Calculated properties

| Formula | Symmetry | Method | Result |
|---|---|---|---|
| RuMo | Cmmm | r²SCAN | ρ × λ (worst axis) 16.3 ×10⁻¹⁶ Ω m² |
| hcp gold | - | r²SCAN | ρ × λ (worst axis) 8.98 ×10⁻¹⁶ Ω m² |
| GaPt3Ca2Ge4 | P-4m2 | r²SCAN | ρ × λ (worst axis) 22.0 ×10⁻¹⁶ Ω m² |
| La2In5Sn | Pbam | r²SCAN | ρ × λ (worst axis) 17.6 ×10⁻¹⁶ Ω m² |
| Mn2Pt9In | P4/mmm | r²SCAN | ρ × λ (worst axis) 12.8 ×10⁻¹⁶ Ω m²; spin polarisation of the current 18 % |
| ZrPdLa2S5 | Cmc21 | r²SCAN | ρ × λ (worst axis) 767 ×10⁻¹⁶ Ω m² |
| SnTi4C2 | R-3m | r²SCAN | ρ × λ (worst axis) 85.8 ×10⁻¹⁶ Ω m²; spin polarisation of the current -17 % |
| LaCr4C4 | I4/m | r²SCAN | ρ × λ (worst axis) 35.8 ×10⁻¹⁶ Ω m² |
| Ni5VTi6 | P2/m | r²SCAN | ρ × λ (worst axis) 23.3 ×10⁻¹⁶ Ω m²; spin polarisation of the current -30 % |
| Ga2ZnMg2 | Amm2 | r²SCAN | ρ × λ (worst axis) 10.7 ×10⁻¹⁶ Ω m² |
| LaIn4SnS8 | R3m | r2SCAN+rVV10 | ρ × λ (worst axis) 91.4 ×10⁻¹⁶ Ω m² |
| Ga3In3CuGe2 | P-62m | r²SCAN | ρ × λ (worst axis) 10.8 ×10⁻¹⁶ Ω m² |
| Sn2CuPd4Sr | R-3m | r²SCAN | ρ × λ (worst axis) 26.5 ×10⁻¹⁶ Ω m² |
| IrMgB4 | Pbam | r²SCAN | ρ × λ (worst axis) 49.8 ×10⁻¹⁶ Ω m² |
| ordered Hf0.75Ti0.25Al2 | R3m | r²SCAN | ρ × λ (worst axis) 54.1 ×10⁻¹⁶ Ω m² |
| AlAg6Mg8 | R-3 | r²SCAN | ρ × λ (worst axis) 14.9 ×10⁻¹⁶ Ω m² |